Calculated properties

formula & symmetry & case & method & surface formation energy [J/m^2] \\
\hline
(2 0 -1) Rh$_{6}$FeB$_{3}$ surface & Cm, no. 8 & - & r²SCAN & 2.2 \\
(1 0 0) Cd$_{2}$Ge$_{2}$AsP$_{3}$ surface & C2, no. 5 & - & r²SCAN & 0.8 \\
(11-22) ordered HfTe$_{0.5}$Se$_{0.5}$ surface & P-6m2, no. 187 & - & r²SCAN & 1.4 \\
(10-10) Al$_{9}$Mn$_{3}$Si surface & P6$_{3}$/mmc, no. 194 & 2 Al termination above 2 Al and Mn & r²SCAN & 1.4 \\